Task: estimate the r2SCAN result for LaAuZnGe₂ (I4̄m2).
Answer: orbital-resolved DOS at E_F for La 5d (eV⁻¹ per La atom) 0.36, orbital-resolved DOS at E_F for La 4f (eV⁻¹ per La atom) 0.14, orbital-resolved DOS at E_F for Au 5d (eV⁻¹ per Au atom) 0.066, orbital-resolved DOS at E_F for Zn 3d (eV⁻¹ per Zn atom) 0.008, orbital-resolved DOS at E_F for Ge 4s (eV⁻¹ per Ge atom) 0.031 and orbital-resolved DOS at E_F for Ge 4p (eV⁻¹ per Ge atom) 0.18

Q: What does r2SCAN give for Y₃Fe₄B₄C₃ (I4/mmm)?
A: The orbital-resolved DOS at E_F for Y 4d (eV⁻¹ per Y atom) is 0.16, the orbital-resolved DOS at E_F for Fe 3d (eV⁻¹ per Fe atom) is 0.57, the orbital-resolved DOS at E_F for B 2p (eV⁻¹ per B atom) is 0.12 and the orbital-resolved DOS at E_F for C 2p (eV⁻¹ per C atom) is 0.14.

Q: What does r2SCAN give for CaRhGe₂ (Cmcm)?
A: The orbital-resolved DOS at E_F for Ca 3d (eV⁻¹ per Ca atom) is 0.30, the orbital-resolved DOS at E_F for Rh 4d (eV⁻¹ per Rh atom) is 0.46, the orbital-resolved DOS at E_F for Ge 4s (eV⁻¹ per Ge atom) is 0.048 and the orbital-resolved DOS at E_F for Ge 4p (eV⁻¹ per Ge atom) is 0.36.

Task: estimate the r2SCAN result for Y8Al (I4/mmm).
Answer: orbital-resolved DOS at E_F for Y 4d (eV⁻¹ per Y atom) 1.01 and orbital-resolved DOS at E_F for Al 3p (eV⁻¹ per Al atom) 0.43

Task: estimate the r²SCAN+U result for Cu₄VCl₆F (Cm).
Answer: orbital-resolved DOS at E_F for Cu 3d (eV⁻¹ per Cu atom) 0.97, orbital-resolved DOS at E_F for V 3d (eV⁻¹ per V atom) 1.06, orbital-resolved DOS at E_F for Cl 3p (eV⁻¹ per Cl atom) 0.19 and orbital-resolved DOS at E_F for F 2p (eV⁻¹ per F atom) 0.14

Task: estimate the r2SCAN result for ScAgZn (P6₃/mmc).
Answer: orbital-resolved DOS at E_F for Sc 3d (eV⁻¹ per Sc atom) 0.87, orbital-resolved DOS at E_F for Ag 4d (eV⁻¹ per Ag atom) 0.045 and orbital-resolved DOS at E_F for Zn 3d (eV⁻¹ per Zn atom) 0.007

Task: estimate the r2SCAN result for Hf2PdAl (P4/nmm).
Answer: orbital-resolved DOS at E_F for Hf 5d (eV⁻¹ per Hf atom) 0.74, orbital-resolved DOS at E_F for Pd 4d (eV⁻¹ per Pd atom) 0.29 and orbital-resolved DOS at E_F for Al 3p (eV⁻¹ per Al atom) 0.36

Task: estimate the r2SCAN result for Ni5Zn4 (I4/mmm).
Answer: orbital-resolved DOS at E_F for Ni 3d (eV⁻¹ per Ni atom) 0.78 and orbital-resolved DOS at E_F for Zn 3d (eV⁻¹ per Zn atom) 0.012